{"formula": "Al3GaAs4", "sg": "P-43m", "xc": "PET-MAD-S 1.6+D3(BJ) (machine-learned potential)", "volume of the conventional unit cell [Å³]": 180.4, "number of atoms in the cell": 8}
{"formula": "CdSbP", "sg": "P41", "xc": "HSE06", "volume of the conventional unit cell [Å³]": 703.2, "number of formula units Z": 8}
{"formula": "In7NAs6", "sg": "R3m", "xc": "PBEsol", "volume of the conventional unit cell (hexagonal axes) [Å³]": 1105, "number of formula units Z": 3}
{"formula": "SiS2", "sg": "P21/c", "xc": "r2SCAN+rVV10", "volume of the conventional unit cell (Z = 16) [Å³]": 1170}
{"formula": "RaZrO3", "sg": "Pm-3m", "xc": "PET-MAD-S 1.6 (machine-learned potential)", "volume of the conventional unit cell [Å³]": 77.89, "number of atoms in the cell": 5}
{"formula": "IrNiSn4", "sg": "R-3m", "xc": "r2SCAN", "volume of the conventional unit cell (hexagonal axes) [Å³]": 374.5, "number of formula units Z": 3}
{"formula": "Na5Ni3O8", "sg": "C2/m", "xc": "r2SCAN", "volume of the conventional unit cell (32 atoms) [Å³]": 316.8, "volume per atom [Å³]": 9.900}
{"formula": "Cs3SrZn2F9", "sg": "P-3m1", "xc": "r2SCAN", "volume of the conventional unit cell [Å³]": 251.5, "number of formula units Z": 1}
{"formula": "V2AlN", "sg": "R-3m", "xc": "PBEsol", "volume of the conventional unit cell (hexagonal axes) [Å³]": 139.7, "number of formula units Z": 3, "volume per atom [Å³]": 11.64}
{"formula": "Sc2Al2AsS3", "sg": "Imm2", "xc": "HSE12", "volume of the conventional unit cell (Z = 2) [Å³]": 294.6}
{"formula": "Ga2TeSe2", "sg": "P1", "xc": "r2SCAN", "volume of the conventional unit cell (10 atoms) [Å³]": 276.1, "volume per atom [Å³]": 27.61}
{"formula": "CdHgZnTe3", "sg": "P3m1", "xc": "PBEsol", "volume of the conventional unit cell (Z = 1) [Å³]": 193.2, "volume per atom [Å³]": 32.19}
{"formula": "EuRuIrAs2", "sg": "I-4m2", "xc": "r2SCAN", "volume of the conventional unit cell (Z = 2) [Å³]": 194.5, "volume per atom [Å³]": 19.45}
{"formula": "La5V2Ru3", "sg": "I213", "xc": "PBE", "volume of the conventional unit cell [Å³]": 998.8, "number of formula units Z": 4, "volume per atom [Å³]": 24.97}
{"formula": "Gd3AlO6", "sg": "Cmc21", "xc": "r2SCAN", "volume of the conventional unit cell [Å³]": 545.2, "number of atoms in the cell": 40}
{"formula": "AsSb", "sg": "P21/m", "xc": "rev-vdW-DF2", "volume of the conventional unit cell (Z = 2) [Å³]": 115.7}
{"formula": "AgIn2AsTe2", "sg": "I-4m2", "xc": "PBEsol", "remark": "doubtful: it relaxed to a cell whose proportions differ from the given one's by over 8%", "volume of the conventional unit cell (12 atoms) [Å³]": 376.5}
{"formula": "Ti5GaGe3", "sg": "P63/mcm", "xc": "r2SCAN", "volume of the conventional unit cell (18 atoms) [Å³]": 281.0}
{"formula": "RbMnTiSe3", "sg": "P21/m", "xc": "r2SCAN+rVV10", "volume of the conventional unit cell [Å³]": 300.6, "number of atoms in the cell": 12}
{"formula": "Cs2CuAgO2", "sg": "Fmmm", "xc": "r2SCAN", "volume of the conventional unit cell [Å³]": 1239, "number of formula units Z": 8}
{"formula": "Ni2F7", "sg": "Imma", "xc": "r2SCAN+U", "volume of the conventional unit cell [Å³]": 436.3, "number of atoms in the cell": 36, "volume per atom [Å³]": 12.12}
{"formula": "SrCaPb", "sg": "P4/nmm", "xc": "r2SCAN", "volume of the conventional unit cell (Z = 2) [Å³]": 238.9, "volume per atom [Å³]": 39.81}
{"formula": "ScSI", "sg": "P63mc", "xc": "PBE", "volume of the conventional unit cell [Å³]": 193.1, "number of atoms in the cell": 6}
{"formula": "GaIn4P4As", "sg": "R3m", "xc": "PBEsol", "volume of the conventional unit cell (hexagonal axes, 30 atoms) [Å³]": 745.9, "volume per atom [Å³]": 24.86}
{"formula": "CdZnNI", "sg": "R3m", "xc": "r2SCAN", "volume of the conventional unit cell (hexagonal axes) [Å³]": 228.2, "number of formula units Z": 3, "volume per atom [Å³]": 19.02}
{"formula": "TlI-type AgCl", "sg": "Cmcm", "xc": "r2SCAN", "volume of the conventional unit cell [Å³]": 163.0, "number of formula units Z": 4}
{"formula": "Y15FeGe16O56", "sg": "Cm", "xc": "r2SCAN", "volume of the conventional unit cell [Å³]": 1938, "number of formula units Z": 2}
{"formula": "ordered AlSe0.75S0.25", "sg": "P3m1", "xc": "PBE+D3(BJ)", "volume of the conventional unit cell [Å³]": 189.6, "number of atoms in the cell": 8, "volume per atom [Å³]": 23.70}
{"formula": "HgSe", "sg": "P42/mnm", "xc": "HSE06", "volume of the conventional unit cell [Å³]": 249.5, "number of formula units Z": 4}
{"formula": "MgIn2SnO6", "sg": "P-6m2", "xc": "MACE-MPA-0 (machine-learned potential)", "volume of the conventional unit cell [Å³]": 131.5, "number of atoms in the cell": 10}
{"formula": "Ta4C2N", "sg": "P63/mmc", "xc": "r2SCAN", "volume of the conventional unit cell [Å³]": 172.1, "number of atoms in the cell": 14, "volume per atom [Å³]": 12.29}
{"formula": "Sr3ScAs3", "sg": "Cmce", "xc": "r2SCAN+rVV10", "volume of the conventional unit cell [Å³]": 1697, "number of formula units Z": 8}